RhIrGaAl (space group P4mm) / r2SCAN / Rh 4d PDOS at EF (states/eV/Rh atom) 0.53 / Ir 5d PDOS at EF (states/eV/Ir atom) 0.34 / Ga 4s PDOS at EF (states/eV/Ga atom) 0.015 / Ga 4p PDOS at EF (states/eV/Ga atom) 0.13 / Al 3p PDOS at EF (states/eV/Al atom) 0.13
VNi4Pt (space group F-43m) / r2SCAN / V 3d PDOS at EF (states/eV/V atom) 0.79 / Ni 3d PDOS at EF (states/eV/Ni atom) 0.54 / Pt 5d PDOS at EF (states/eV/Pt atom) 0.24
Mo2NiRh (space group Pmmn) / r2SCAN / Mo 4d PDOS at EF (states/eV/Mo atom) 0.68 / Ni 3d PDOS at EF (states/eV/Ni atom) 0.42 / Rh 4d PDOS at EF (states/eV/Rh atom) 0.46
Co5B16 (space group Pmma) / r2SCAN / Co 3d PDOS at EF (states/eV/Co atom) 0.52 / B 2p PDOS at EF (states/eV/B atom) 0.090
LaPd4Ga6 (space group P-6m2) / r2SCAN / La 5d PDOS at EF (states/eV/La atom) 0.57 / La 4f PDOS at EF (states/eV/La atom) 0.087 / Pd 4d PDOS at EF (states/eV/Pd atom) 0.21 / Ga 4s PDOS at EF (states/eV/Ga atom) 0.067 / Ga 4p PDOS at EF (states/eV/Ga atom) 0.28
SrGaBi (space group Pnma) / r2SCAN+rVV10 / Sr 4d PDOS at EF (states/eV/Sr atom) 0.031 / Ga 4s PDOS at EF (states/eV/Ga atom) 0.055 / Ga 4p PDOS at EF (states/eV/Ga atom) 0.066 / Bi 6s PDOS at EF (states/eV/Bi atom) 0.002 / Bi 6p PDOS at EF (states/eV/Bi atom) 0.070
Sr2CuAu2 (space group Immm) / r2SCAN / Sr 4d PDOS at EF (states/eV/Sr atom) 0.57 / Cu 3d PDOS at EF (states/eV/Cu atom) 0.076 / Au 5d PDOS at EF (states/eV/Au atom) 0.056
In4GaSn5 (space group Cmmm) / r2SCAN / In 5s PDOS at EF (states/eV/In atom) 0.17 / In 5p PDOS at EF (states/eV/In atom) 0.28 / Ga 4s PDOS at EF (states/eV/Ga atom) 0.13 / Ga 4p PDOS at EF (states/eV/Ga atom) 0.28 / Sn 5s PDOS at EF (states/eV/Sn atom) 0.085 / Sn 5p PDOS at EF (states/eV/Sn atom) 0.45
TiPdPt4 (space group Cmmm) / r2SCAN / Ti 3d PDOS at EF (states/eV/Ti atom) 0.47 / Pd 4d PDOS at EF (states/eV/Pd atom) 0.63 / Pt 5d PDOS at EF (states/eV/Pt atom) 0.62
Mg2Ag3Ge (space group P63/mmc) / r2SCAN / Ag 4d PDOS at EF (states/eV/Ag atom) 0.042 / Ge 4s PDOS at EF (states/eV/Ge atom) 0.027 / Ge 4p PDOS at EF (states/eV/Ge atom) 0.48
Cu6GeNbS8 (space group P6_3mc) / r2SCAN / Cu 3d PDOS at EF (states/eV/Cu atom) 0.52 / Ge 4s PDOS at EF (states/eV/Ge atom) 0.004 / Ge 4p PDOS at EF (states/eV/Ge atom) 0.032 / Nb 4d PDOS at EF (states/eV/Nb atom) 0.15 / S 3p PDOS at EF (states/eV/S atom) 0.41
Nb3IrPt2 (space group P4/mmm) / r2SCAN / Nb 4d PDOS at EF (states/eV/Nb atom) 0.85 / Ir 5d PDOS at EF (states/eV/Ir atom) 0.26 / Pt 5d PDOS at EF (states/eV/Pt atom) 0.20
Ni2ZnGa (space group P4/mmm) / r2SCAN / Ni 3d PDOS at EF (states/eV/Ni atom) 0.64 / Zn 3d PDOS at EF (states/eV/Zn atom) 0.011 / Ga 4s PDOS at EF (states/eV/Ga atom) 0.054 / Ga 4p PDOS at EF (states/eV/Ga atom) 0.28
AuSb2 (gold diantimonide) (space group P-3m1) / r2SCAN+rVV10 / Au 5d PDOS at EF (states/eV/Au atom) 0.12 / Sb 5s PDOS at EF (states/eV/Sb atom) 0.055 / Sb 5p PDOS at EF (states/eV/Sb atom) 0.58
La2Ni3RuSb4 (space group P-4m2) / r2SCAN / La 5d PDOS at EF (states/eV/La atom) 0.49 / La 4f PDOS at EF (states/eV/La atom) 0.093 / Ni 3d PDOS at EF (states/eV/Ni atom) 0.37 / Ru 4d PDOS at EF (states/eV/Ru atom) 0.80 / Sb 5s PDOS at EF (states/eV/Sb atom) 0.047 / Sb 5p PDOS at EF (states/eV/Sb atom) 0.25
Ba2Pt6InAl (space group R-3m) / r2SCAN / Ba 5d PDOS at EF (states/eV/Ba atom) 0.13 / Pt 5d PDOS at EF (states/eV/Pt atom) 0.15 / In 5s PDOS at EF (states/eV/In atom) 0.014 / In 5p PDOS at EF (states/eV/In atom) 0.11 / Al 3p PDOS at EF (states/eV/Al atom) 0.20
MoFe6Al5 (space group Cmmm) / r2SCAN / Mo 4d PDOS at EF (states/eV/Mo atom) 0.26 / Fe 3d PDOS at EF (states/eV/Fe atom) 0.86 / Al 3p PDOS at EF (states/eV/Al atom) 0.13
MgRuGe2 (space group Cmcm) / r2SCAN / Ru 4d PDOS at EF (states/eV/Ru atom) 0.56 / Ge 4s PDOS at EF (states/eV/Ge atom) 0.038 / Ge 4p PDOS at EF (states/eV/Ge atom) 0.12
Pt3Ga2S2 (space group R-3m) / r2SCAN / Pt 5d PDOS at EF (states/eV/Pt atom) 0.33 / Ga 4s PDOS at EF (states/eV/Ga atom) 0.18 / Ga 4p PDOS at EF (states/eV/Ga atom) 0.14 / S 3p PDOS at EF (states/eV/S atom) 0.24
Cu2AuSi (space group Pnma) / r2SCAN / Cu 3d PDOS at EF (states/eV/Cu atom) 0.16 / Au 5d PDOS at EF (states/eV/Au atom) 0.13 / Si 3p PDOS at EF (states/eV/Si atom) 0.61
IrPdPt (space group P3m1) / r2SCAN / Ir 5d PDOS at EF (states/eV/Ir atom) 1.87 / Pd 4d PDOS at EF (states/eV/Pd atom) 1.17 / Pt 5d PDOS at EF (states/eV/Pt atom) 1.32
cubic Laves phase YbCo2 / r2SCAN / Yb 5d PDOS at EF (states/eV/Yb atom) 0.24 / Yb 4f PDOS at EF (states/eV/Yb atom) 0.97 / Co 3d PDOS at EF (states/eV/Co atom) 0.94
MgAu3Zn2 (space group Cmmm) / r2SCAN / Au 5d PDOS at EF (states/eV/Au atom) 0.047 / Zn 3d PDOS at EF (states/eV/Zn atom) 0.004
Sc2ZnIn (space group P4/mmm) / r2SCAN / Sc 3d PDOS at EF (states/eV/Sc atom) 1.31 / Zn 3d PDOS at EF (states/eV/Zn atom) 0.018 / In 5s PDOS at EF (states/eV/In atom) 0.010 / In 5p PDOS at EF (states/eV/In atom) 0.17
Ba3Sn2Bi3 (space group C2/m) / r2SCAN+rVV10 / Ba 5d PDOS at EF (states/eV/Ba atom) 0.26 / Sn 5s PDOS at EF (states/eV/Sn atom) 0.053 / Sn 5p PDOS at EF (states/eV/Sn atom) 0.53 / Bi 6s PDOS at EF (states/eV/Bi atom) 0.040 / Bi 6p PDOS at EF (states/eV/Bi atom) 0.57
LaNiPdAl5 (space group Imm2) / r2SCAN / La 5d PDOS at EF (states/eV/La atom) 0.46 / La 4f PDOS at EF (states/eV/La atom) 0.084 / Ni 3d PDOS at EF (states/eV/Ni atom) 0.30 / Pd 4d PDOS at EF (states/eV/Pd atom) 0.14 / Al 3p PDOS at EF (states/eV/Al atom) 0.22
Y5Bi4Te (space group Immm) / r2SCAN+rVV10 / Y 4d PDOS at EF (states/eV/Y atom) 0.38 / Bi 6s PDOS at EF (states/eV/Bi atom) 0.002 / Bi 6p PDOS at EF (states/eV/Bi atom) 0.074 / Te 5s PDOS at EF (states/eV/Te atom) 0.002 / Te 5p PDOS at EF (states/eV/Te atom) 0.039
Mg2Au3Bi (space group P4/mmm) / r2SCAN / Au 5d PDOS at EF (states/eV/Au atom) 0.066 / Bi 6s PDOS at EF (states/eV/Bi atom) 0.024 / Bi 6p PDOS at EF (states/eV/Bi atom) 0.57
MnRuPdGa (space group F-43m) / r2SCAN / Mn 3d PDOS at EF (states/eV/Mn atom) 0.34 / Ru 4d PDOS at EF (states/eV/Ru atom) 1.22 / Pd 4d PDOS at EF (states/eV/Pd atom) 0.33 / Ga 4s PDOS at EF (states/eV/Ga atom) 0.027 / Ga 4p PDOS at EF (states/eV/Ga atom) 0.14
Sc3RuC3 (space group Cmcm) / r2SCAN / Sc 3d PDOS at EF (states/eV/Sc atom) 0.66 / Ru 4d PDOS at EF (states/eV/Ru atom) 1.18 / C 2p PDOS at EF (states/eV/C atom) 0.34
4Hb-tantalum disulphide / r2SCAN+rVV10 / Ta 5d PDOS at EF (states/eV/Ta atom) 0.87 / S 3p PDOS at EF (states/eV/S atom) 0.14
MnCuAuZn (space group F-43m) / r2SCAN / Mn 3d PDOS at EF (states/eV/Mn atom) 0.52 / Cu 3d PDOS at EF (states/eV/Cu atom) 0.091 / Au 5d PDOS at EF (states/eV/Au atom) 0.062 / Zn 3d PDOS at EF (states/eV/Zn atom) 0.008